Calculated properties

crystal & symmetry & case & theory & remark & result & experiment \\
\hline
CoMn3O8 & P63mc & - & r²SCAN+U & - & average Bader volume of Co 6.8 Å3; average Bader volume of Mn 6.7 Å3; average Bader volume of O 11.4 Å3 & - \\
Fe6Ni5Pd & Cmmm & - & r²SCAN & - & elastic stiffness C11 234 GPa; elastic stiffness C12 179 GPa; elastic stiffness C13 153 GPa; elastic stiffness C22 235 GPa; elastic stiffness C23 151 GPa; elastic stiffness C33 296 GPa & - \\
monoclinic barium bismuthate & C2/m & - & HSE06 & - & electronic part of the relative permittivity (ε_el) 6.97; index of refraction (n) 2.64; n_max − n_min 0.085; sub-bandgap reflectance 0.203; electronic polarizability 13.2 Å³ per formula unit & electronic permittivity = 5.7 \\
Ba5Bi3O11 & Amm2 & (011) slab & r²SCAN+rVV10 & perhaps lowered by a distortion & surface formation energy 0.53 J m⁻² & - \\
La2AsBi & P4/mmm & - & MACE-MPA-0 (machine-learned potential) & - & ΔH_f -1.25 eV atom⁻¹ & - \\
Sc2HfAl6 & P6/mmm & - & r²SCAN & - & lightness (L*) 75; a* coordinate in CIELAB color space 2; b* (CIELAB color) -3; chroma C* 4 & - \\
Cu4NiSe4 & I-42m & - & r²SCAN & - & largest sphere-integrated spin magnetisation 0.80 μ_B & - \\
La3Os & Pnma & (001) slab, Os-terminated, with La beneath & r²SCAN & - & Os surface-atom displacement along the outward normal, referenced to the slab center -0.59 Å & - \\
amorphous Cr-Al-C alloy (25 at.% Al and 25 at.% C, balance Cr) & - & - & r²SCAN & a learned potential made the glass & specific mass 5.39 g/cm³ & - \\
tetradymite-type Sb2Te2Se & R-3m & - & r²SCAN+rVV10 & - & √⟨u²⟩ per Cartesian component for Sb at 0 K 0.044 Å; √⟨u²⟩ per Cartesian component for Te at 0 K 0.042 Å; √⟨u²⟩ per Cartesian component for Se at 0 K 0.046 Å & - \\
InGeBr3 & Cmcm & - & HSE06 & - & theoretical direct gap E_g^dir 2.47 eV; bandgap calculated with spin–orbit coupling (SOC) 2.36 eV & - \\
Al2C & P-3m1 & - & PBEsol & - & average DOS within approximately ±0.2 eV of the Fermi level 0.149 states/eV per atom & - \\